compound & space group & system & method & remark & result \\
\hline
TaLi$_5$Zn$_4$ & P4/mmm & - & MACE-MPA-0 (machine-learned potential) & without LO-TO splitting & maximum zone-center phonon frequency (no LO-TO splitting) 291 cm^-1 \\
SrHgO$_2$ & R-3m & - & r2SCAN+rVV10 & - & net magnetic moment μ 0.00 μ_B/atom \\
Rb$_3$PrNd$_2$S$_6$ & C2/m & - & r2SCAN+rVV10 shifted to the HSE06 gap & - & long-wavelength limit of the optical refractive index n$_∞$ 2.16; ε$_{inf}$ 4.66; optical constant n at 589 nm 2.27; Δn (long-wavelength limit) 0.106; birefringence (λ = 589 nm) 0.135; V-number 14 \\
Zr$_2$NiZn & P4/mmm & - & HSE06 & - & formation energy from the elements -0.24 eV atom⁻¹ \\
Ac$_2$PtSe & R-3m & - & the bands' velocities (r2SCAN, with PBEsol's spin-orbit correction) & - & r2SCAN plasma frequency 1.75 eV \\
Lu3BC3 & Cmcm & electrons & HSE06 with spin–orbit coupling & - & Seebeck coefficient at 600 K and a carrier concentration of 1e+18 cm⁻³ 7 μV/K; Seebeck coefficient at 600 K and a carrier concentration of 1e+19 cm⁻³ 6 μV/K; Seebeck coefficient at 600 K and a carrier concentration of 1e+20 cm⁻³ 4 μV/K; Seebeck coefficient at 600 K and a carrier concentration of 1e+21 cm⁻³ -23 μV/K \\
Cs2SnI4 & I4/mmm & - & r2SCAN+rVV10 & - & in-plane (ab) hole effective mass 0.082 mₑ \\
Mg$_2$IrGa$_3$ & P6$_3$/mmc & - & r2SCAN & - & avg. Bader vol. (Mg) 6.2 Å^3; avg. Bader vol. (Ir) 29.5 Å^3; avg. Bader vol. (Ga) 18.7 Å^3 \\
ZnBeTe$_2$ & P-4m2 & - & r2SCAN+rVV10 & - & rigidity modulus 32.2 GPa; Young modulus 81.2 GPa; ν 0.26; density ρ 5.43 g/cm3; hydrostatic bulk modulus 56.5 GPa; Ranganathan–Ostoja-Starzewski anisotropy index 0.48 \\
CsInTeBr$_2$O$_3$ & P-1 & temperature: 300 & Boltzmann equation in PET-MAD, on a structure that the potential relaxed and DFT didn't & - & mean phonon thermal conductivity κ$_{ph}$ at 300 K from the Peierls-Boltzmann equation with a learned interatomic potential 0.46 W/m-K; largest principal value of the lattice thermal conductivity tensor at 300 K (machine learning interatomic potential, phonon BTE) 0.63 W/m-K; Boltzmann-transport lattice thermal conductivity κ$_l$ along the poorest-conducting direction at 300 K from a machine-learned force field 0.29 W/m-K; max/min LTC anisotropy at 300 K (MLIP-BTE) 2.16; MLIP-BTE average κ$_{lat}$ at 300 K with no isotope scattering 0.46 W/m-K; average phonon linewidth-to-frequency ratio at 300 K from the Boltzmann transport equation with a machine-learned interatomic potential 6.84 % \\
ErGa$_6$ & P4/nbm & - & r2SCAN & - & Er 5d electron count per atom (filled states) 2.2; DOS-weighted average of E − E$_F$ over occupied Er 5d states -2.67 eV; Ga 4s electron count per atom (filled states) 1.0; DOS-weighted average of E − E$_F$ over occupied Ga 4s states -6.51 eV; Ga 4p electron count per atom (filled states) 2.0; DOS-weighted average of E − E$_F$ over occupied Ga 4p states -3.94 eV \\
KCdAuS$_2$ & P2/c & - & r2SCAN+rVV10 & - & main component V$_{zz}$ of the EFG tensor at K 1.03 ×10²¹ V/m²; EFG asymmetry parameter η at the K site 0.15; modulus of the potassium nuclear quadrupole coupling e²Qq/h 1.50 MHz; highest ν$_{NQR}$(K) 0.753 MHz; main component V$_{zz}$ of the EFG tensor at Cd 9.45 ×10²¹ V/m²; EFG asymmetry parameter η at the Cd site 0.17 \\